DFT results

Within r²SCAN+rVV10, Y5Te8 in C2/m is found to have a magnetic moment per formula unit of 0.00 μB. NaAu2 in P6_3/mmc, no. 194 was studied in r2SCAN, where its magnetic moment equals 0.00 μB/formula unit. CaMgSeS in R3m was studied in r²SCAN+rVV10, where its total magnetic moment per formula unit equals 0.00 μB. Within r2SCAN, Lu2PdP2 in P6_3/mmc, no. 194 is found to have a magnetic moment of 0.00 μB/formula unit. SrRu2C2 in I4/mmm, no. 139 was studied in PBE, where its total spin moment equals 0.00 μB per formula unit. LiI in P6_3/mmc, no. 194 was studied in r2SCAN, where its total magnetic moment per formula unit equals 0.00 μB. Sr2La2O5 in R-3m, no. 166 was studied in r2SCAN, where its total spin moment equals 0.00 μB/formula unit. PrBC in I4mm, no. 107 was studied in PBEsol (remark: another spin order may be lower), where its total spin moment per formula unit equals 1.66 μB. Within PBEsol, Fe4CoPd2Ni in I4/mmm (remark: another spin order may be lower) is found to have a net magnetic moment of 13.83 μB per formula unit. Within r2SCAN, K2NaCl3 in P-3m1, no. 164 is found to have a total spin moment of 0.00 μB per formula unit. Within r²SCAN+rVV10, Ba2MnScSe5 in Cmc2_1, no. 36 is found to have a total magnetic moment of 4.00 μB/formula unit. Within r2SCAN, CaTeO3 in P21 is found to have a net moment per formula unit of 0.00 μB. Within r2SCAN, NaCu6As3 in Cm, no. 8 is found to have a total magnetization of 0.00 μB per formula unit. Within PBEsol, Ni3Cu in Cmmm, no. 65 is found to have a net moment per formula unit of 1.34 μB. CrTi15N16 in Im-3m, no. 229 was studied in r2SCAN, where its total spin moment equals 0.00 μB per formula unit. Within SCAN+rVV10, LiCo2GaO4 in I-42m, no. 121 is found to have a total magnetic moment of 0.00 μB per formula unit.